First-principles data

compound	space group	case	theory	remark	result
Y3PdAg2In3	P-62m	-	r2SCAN	-	shear modulus μ 39.9 GPa; tensile modulus 103 GPa; Poisson's ratio (μ) 0.29; crystal density 7.59 g/cm³; B 83.7 GPa; universal anisotropy 0.79
MgScV2N	P4/mmm	-	r2SCAN	-	volume per atom 14.2 Å3/atom
Ca4PdCu3	Pmm2	-	the RPA on formation and cohesion (on r²SCAN's orbitals)	-	RPA cohesive energy 2.71 eV atom⁻¹; E_f (RPA) -0.26 eV atom⁻¹
La3Rh2	R-3	-	r2SCAN	-	average volume of lanthanum atoms by Bader partitioning 25.5 Å³; average volume of rhodium atoms by Bader partitioning 27.9 Å³
BaAg2SiSe4	I-42m	-	MS-B86bl	-	formation energy from the elements -0.77 eV atom⁻¹
Ti3Fe8Al	P3m1	-	r2SCAN	-	local magnetic moment on Al -0.14 μ_B
LaMoMnSi2	I-4m2	-	r2SCAN	-	ħω_p 1.67 eV; RMS Fermi velocity 1.98 ×10⁵ m/s; product of resistivity and mean free path 39.3 ×10⁻¹⁶ Ω m²; plasma frequency along the direction where it is lowest 1.20 eV; ħω_p (max) 1.86 eV; product of resistivity and electron mean free path along the most favourable axis 33.1 ×10⁻¹⁶ Ω m²
ordered ScSe0.25S0.75	P63/mmc	-	r2SCAN	metallic, and in good metals electrons carry most of the heat	electronic thermal conductivity from the Wiedemann–Franz law at room temperature 13 W m⁻¹ K⁻¹; bulk/shear modulus ratio 1.71; speed of sound (longitudinal) 6.71 km/s; S-wave velocity VS 3.85 km/s; mean sound speed 4.28 km/s; TD 483 K; κph,min 1.2 W m⁻¹ K⁻¹
ordered Hf0.5Zr0.5Ag	P4mm	-	r²SCAN+SOC	-	average DOS within approximately ±0.2 eV of the Fermi level 0.528 states/eV per atom; mean Fermi speed 4.670 10⁵ m/s
Y3SiH4 (102)	P4/mmm	-	r2SCAN	-	E_vac − EF 3.17 eV
HfIrAl	Pnma	-	r2SCAN	-	elastic tensor component C11 236 GPa; elastic tensor component C12 141 GPa; elastic tensor component C13 138 GPa; elastic tensor component C22 272 GPa; elastic tensor component C23 136 GPa; elastic tensor component C33 264 GPa
LiMnAs	P4/nmm	absolute temperature 300 K	r2SCAN	-	phonon thermal conductivity in the a direction inside one 100 nm grain 6.9 W m⁻¹ K⁻¹; lattice thermal conductivity κL of an individual 100 nm crystallite along the b axis 6.9 W m⁻¹ K⁻¹; c-axis κph within one 100 nm crystallite 2.9 W m⁻¹ K⁻¹